Calculated properties

| compound | symmetry | method | result |
|---|---|---|---|
| FePd₃ | R-3m, no. 166 | r2SCAN meta-GGA | unit cell volume (hexagonal axes, 12 atoms) 172.6 Å³ |
| CsIBr₂ | P6₃/mmc, no. 194 | HSE06+D3 | unit cell volume (8 atoms) 308.7 Å³ |
| MnNi₁₅Al₄ | P4/mmm, no. 123 | r2SCAN meta-GGA | unit cell volume (20 atoms) 220.2 Å³; volume per atom 11.01 Å³ |
| La₃Y₃Zn₃Mg₂Al | Imm2, no. 44 | r2SCAN meta-GGA | unit cell volume 633.2 Å³; number of formula units Z 2; volume per atom 26.39 Å³ |
| Y2S3 | C2/m | DFT (PBEsol) | unit cell volume 499.1 Å³; number of atoms in the cell 20; volume per atom 24.96 Å³ |
| ordered MgSe₀.₅Te₀.₅ | P3m1, no. 156 | WC | unit cell volume (4 atoms) 120.9 Å³; volume per atom 30.22 Å³ |
| CaSnF₆ | Fm-3m, no. 225 | DFT-LDA | unit cell volume 567.4 Å³; number of formula units Z 4 |
| Zn₄SSe₂Te | R3m, no. 160 | Stillinger-Weber (force field) | unit cell volume (hexagonal axes) 568.6 Å³; number of formula units Z 3; volume per atom 23.69 Å³ |
| BaRh4Al4 | P4/nmm | r2SCAN+rVV10 | unit cell volume (Z = 2) 309.8 Å³; volume per atom 17.21 Å³ |
| Ba₂RhAu₃In₄ | P-4m2, no. 115 | r2SCAN meta-GGA | unit cell volume 256.5 Å³; number of formula units Z 1; volume per atom 25.65 Å³ |
| ZnGeO2 | P4/nmm | r2SCAN meta-GGA | unit cell volume (Z = 2) 117.3 Å³ |
| CaTm₁₂H₄O₁₁F₁₂ | P3m1, no. 156 | r2SCAN meta-GGA | unit cell volume (Z = 1) 495.6 Å³ |
| LaMgAuAg | R3m, no. 160 | DFT (PBEsol) | unit cell volume (hexagonal axes, Z = 3) 274.0 Å³; volume per atom 22.83 Å³ |
| PdPt₂Ga₆ | P-3m1, no. 164 | DFT (PBEsol) | unit cell volume (Z = 1) 155.1 Å³; volume per atom 17.23 Å³ |
| MgMo₂O₄ | Fd-3m, no. 227 | HSE06 hybrid DFT | unit cell volume 609.4 Å³; number of atoms in the cell 56 |
| Sr₃SSe₂ | Immm, no. 71 | WC | unit cell volume 346.0 Å³; number of formula units Z 2; volume per atom 28.84 Å³ |